{"formula": "V2TaSnO8", "sg": "Cmmm", "xc": "r2SCAN+U", "cell volume (Z = 2) [Å³]": 264.2}
{"formula": "V2O5", "sg": "C2/m", "xc": "DFT-r2SCAN", "volume of the conventional unit cell [Å³]": 366.0, "number of formula units Z": 4}
{"formula": "TlCaBr3", "sg": "Cmcm", "xc": "r2SCAN+rVV10", "unit cell volume (Z = 4) [Å³]": 634.6}
{"formula": "Ga2BeGeAs4", "sg": "I-42m", "xc": "DFT-r2SCAN", "unit cell volume (16 atoms) [Å³]": 340.0}
{"formula": "EuNiIr", "sg": "Imma", "xc": "DFT-r2SCAN", "unit-cell volume (Z = 4) [Å³]": 204.6}
{"formula": "Ti2HfN4", "sg": "Pnma", "xc": "DFT-r2SCAN", "conventional cell volume [Å³]": 286.2, "number of atoms in the cell": 28, "volume per atom [Å³]": 10.22}
{"formula": "InCr5V6", "sg": "Immm", "xc": "DFT-r2SCAN", "cell volume [Å³]": 311.0, "number of atoms in the cell": 24, "volume per atom [Å³]": 12.96}
{"formula": "ordered InSb0.875As0.125", "sg": "R3", "xc": "PET-OMat-S (machine-learned potential)", "cell volume (hexagonal axes) [Å³]": 1546, "number of atoms in the cell": 48}